Calculated properties

Within r2SCAN, LiP (P212121) is found to have a mean Bader basin volume (Li) of 3.7 Å³ and a mean Bader basin volume (P) of 28.3 Å³.
AmFrCl3 (I4/mcm) was studied in r2SCAN+rVV10 shifted to the HSE06 gap, where its refractive index at long wavelengths equals 1.84, its electronic permittivity equals 3.37, its refractive index at 589 nm equals 1.98, its birefringence at long wavelengths equals 0.010, its birefringence at 589 nm equals 0.030 and its onset of direct absorption at 1 per μm equals 2.36 eV.
Within r2SCAN shifted to the HSE06 gap, V2Sr5N6 (C2/c) is found to have a refractive index at long wavelengths of 2.70, an electronic permittivity of 7.28, a refractive index at 589 nm of 2.21, a birefringence at long wavelengths of 0.306, a birefringence at 589 nm of 0.350 and an onset of direct absorption at 1 per μm of 1.31 eV.
Sc6PS5 (C2/m) was studied in r2SCAN, where its volume equals 18 Å³/atom.
Within r2SCAN, AgPd4S (C2/c) is found to have a colour CIELAB (L*) of 78, a colour CIELAB (a*) of 0.00, a colour CIELAB (b*) of 1 and a colour CIELAB (C*) of 1.
Within r2SCAN, Ag2PtMg4 (R-3m) is found to have a field gradient Vzz (Ag) of -2.37 ×10²¹ V/m² and a field gradient's asymmetry (Ag) of 0.00.
Within r2SCAN, TiFe4Ga3 (Pmmm) is found to have an elastic constant (C11) of 170 GPa, an elastic constant (C12) of 95.1 GPa, an elastic constant (C13) of 96.7 GPa, an elastic constant (C22) of 169 GPa, an elastic constant (C23) of 136 GPa and an elastic constant (C33) of 166 GPa.
Within r2SCAN, Sn2Ga3RuY3 (P-62m) is found to have a formation energy of -0.7 eV/atom.
TiMoZrHfO8 (P222) was studied in PBEsol, where its volume equals 10 Å³/atom.
La2TiCo16 (R3m) was studied in r2SCAN, where its plasma frequency equals 2.20 eV, its rms Fermi velocity equals 1.71 ×10⁵ m/s, its resistivity times mean free path equals 25.8 ×10⁻¹⁶ Ω m², its lowest plasma frequency equals 2.10 eV, its highest plasma frequency equals 2.25 eV and its resistivity times mean free path along best axis equals 24.6 ×10⁻¹⁶ Ω m².
Within r2SCAN, WCoBe (Cmcm) is found to have a bulk modulus of 241 GPa.
A neutral lithium interstitial defect in InIrO4 (P21/c) (24-atom cell) was studied in MS0, where its density of states within about 0.4 eV of the Fermi level equals 0.436 states/eV per atom.
Within MS-PBEl, PdRuSi (P4/nmm) (remark: doubtful: it relaxed to a cell whose proportions differ from the given one's by over 8%) is found to have a volume of 14 Å³/atom.
Fm-3m TbN(100) on P63/mmc MoSe2(0001) was studied in r2SCAN+rVV10 with HSE06 band edges (remark: 4f levels left out), where its valence offset (film less substrate) equals 0.937 eV and its conduction offset (film less substrate) equals 0.265 eV.
Within r2SCAN+U shifted to the HSE06 gap, CoCuNaF5 (P-1) is found to have an onset of direct absorption at 1 per μm of 3.99 eV, a calculated onset above band gap of 0.81 eV, an onset of direct absorption at 10 per μm of 4.11 eV, a direct absorption at 589 nm of 0.00 per μm and an efficiency of an ideal solar cell 0.5 μm thick by direct absorption of 0.0 %.
orthorhombic PbZrO3(001)/chalcopyrite CuAlTe2(001) was studied in r2SCAN+rVV10 with HSE06 band edges, where its valence offset (film less substrate) equals -0.120 eV and its conduction offset (film less substrate) equals 1.30 eV.
Within PBEsol, Si2CN4 (Aea2) (+0.5% uniaxial strain along [010]) is found to have an energy relative to the unstrained cell of 0.364 meV/atom and a uniaxial stress, positive in tension of 1.758 GPa.
Within r2SCAN, PdMg3Y3Ge2 (P-62m) is found to have a formation energy of -0.8 eV/atom.
Within r2SCAN with HSE06 band edges, substitutional magnesium on the copper site in Ga2CuAsSe2 (I-4m2) (in the growth that favours it most) is found to have a formation energy with Fermi level in mid gap of 0.28 eV.
NbOCl3 (P42/mnm) was studied in r2SCAN+rVV10, where its electron effective mass equals 1.20 m_e.
Within r2SCAN+U, CuMnGaO3 (P3m1) is found to have a largest atomic moment of 3.83 μB, a magnetisation of 0.00 T and a lead of parallel spins over the best other order of -223 meV per magnetic atom.
Within PBEsol, Zn3Hg2S4Se (R3m) is found to have a bulk modulus of 65 GPa.
Within SevenNet-0 (machine-learned potential), RbKO (F-43m) is found to have a volume of 24 Å³/atom.
TaNbAu2 (Pmma) was studied in r2SCAN, where its states at the Fermi level per eV per atom of its element (Ta 5d) equals 0.82, its states at the Fermi level per eV per atom of its element (Nb 4d) equals 0.85 and its states at the Fermi level per eV per atom of its element (Au 5d) equals 0.12.